Calculated properties

NiSi (space group Pmmn) / rev-vdW-DF2 (remark: doubtful: it relaxed to a cell whose proportions differ from the given one's by over 8%) / unit-cell volume (4 atoms) 46.71 Å³